Calculated properties

At the DFT (PBEsol) level, FeRu [Pm-3m] shows a conventional cell volume of 24.93 Å³ and a number of formula units Z of 1.
According to DFT (r2SCAN), CaTi3Bi4 [Fmmm] has a cell volume (Z = 8) of 1561 Å³.
At the SevenNet-l3i5 (machine-learned potential) level, Fe4Co4PtNi [#38] shows a conventional cell volume of 229.8 Å³ and a number of formula units Z of 2.
At the PET-OMAD-S (machine-learned potential) level, Sr2PtZn [#160] shows a volume of the conventional unit cell (hexagonal axes, 12 atoms) of 383.5 Å³.
At the N12 level, CmPt2 [Fd-3m] shows a conventional cell volume (24 atoms) of 451.0 Å³.
At the DFT (r2SCAN) level, Sc3ZrAs4 [#221] shows a unit cell volume of 163.1 Å³ and a number of formula units Z of 1.
At the r²SCANh level, Ti3O5(OH)2 [C2/m] shows a cell volume V (Z = 4) of 555.4 Å³ and a volume per atom of 11.57 Å³.
According to DFT (r2SCAN), Cd3ZnTe2Se2 [#7] has a volume of the unit cell (16 atoms) of 482.4 Å³ and a volume per atom of 30.15 Å³.
According to PET-OMat-S (machine-learned potential), InGa4PSb4 [#160] has a cell volume (hexagonal axes, 30 atoms) of 883.4 Å³ and a volume per atom of 29.45 Å³.
According to DFT (LDA), thortveitite-type indium germanate has a unit cell volume of 277.6 Å³ and a number of formula units Z of 2.
According to r²SCAN+rVV10, Li2CaAt4 [C2/m] has a cell volume of 500.4 Å³ and a number of atoms in the cell of 14.
According to optB88-vdW, NbSn4S6Se4 [#156] has a unit cell volume of 364.8 Å³, a number of atoms in the cell of 15 and a volume per atom of 24.32 Å³.
According to r²SCAN+U, serrabrancaite (MnPO4·H2O) has a cell volume V of 356.8 Å³ and a number of formula units Z of 4.
At the PET-OMat-S (machine-learned potential) level, Ge5SiN8 [Pm] shows a cell volume of 172.7 Å³ and a number of formula units Z of 1.
At the PET-OMAD-S (machine-learned potential) level, Sr3CdC4N8 [#166] shows a volume of the unit cell (hexagonal axes) of 756.7 Å³ and a number of formula units Z of 3.
At the r²SCAN+U level, Y16Mo15O48Te [#2] shows a unit cell volume of 1002 Å³, a number of formula units Z of 1 and a volume per atom of 12.53 Å³.
According to DFT (r2SCAN), Sr2CaF7 [C2/m] has a unit cell volume of 282.0 Å³ and a number of formula units Z of 2.
According to r²SCAN+rVV10, DyInI3Br [#14] has a unit-cell volume of 1024 Å³ and a number of atoms in the cell of 24.
According to DFT (r2SCAN), ZnIn2GeN4 [#121] has a unit cell volume of 214.1 Å³, a number of formula units Z of 2 and a volume per atom of 13.38 Å³.
According to r²SCAN+rVV10, LaRhSe3 [Pnma] has a cell volume V of 439.6 Å³ and a number of formula units Z of 4.
According to r²SCAN0, cubic perovskite LiSrF3 has a unit-cell volume of 54.50 Å³ and a number of atoms in the cell of 5.
At the r²SCAN+U level, rhodium vanadate (RhVO4) [#63] shows a conventional cell volume of 288.2 Å³ and a number of atoms in the cell of 24.
According to SevenNet-0 (machine-learned potential), UO3 [Pm-3m] has a cell volume (Z = 1) of 72.14 Å³ and a volume per atom of 18.03 Å³.
At the DFT (r2SCAN) level, Ba7Ga32SnO56 [C2] shows a cell volume V of 2857 Å³, a number of formula units Z of 2 and a volume per atom of 14.88 Å³.
According to BEEF-vdW, RuPt3 [Cmmm] has a conventional cell volume of 123.2 Å³ and a number of atoms in the cell of 8.
According to MACE-MPA-0 (machine-learned potential), SnTe2 [Pa-3] has a conventional cell volume (Z = 4) of 443.0 Å³.
At the r²SCAN+D3(BJ) level, PNS2Cl6 [#71] shows a cell volume V (20 atoms) of 463.1 Å³.
At the DFT (PBEsol) level, AgTi7 [#225] shows a unit cell volume of 532.4 Å³ and a number of atoms in the cell of 32.
According to DFT (r2SCAN), RuCoSi4 [#123] has a cell volume of 81.60 Å³, a number of atoms in the cell of 6 and a volume per atom of 13.60 Å³.
At the DFT (PBE) level, alpha-rubidium tetrafluoroaluminate [#127] shows a cell volume of 175.2 Å³ and a number of formula units Z of 2.
According to DFT (LDA), RuAl7 [Cmmm] has a cell volume V of 235.4 Å³ and a number of formula units Z of 2.
At the PET-MAD-S 1.6+D3(BJ) (machine-learned potential) level, SnGeTe4 [#82] shows a volume of the conventional unit cell of 419.8 Å³ and a number of formula units Z of 2.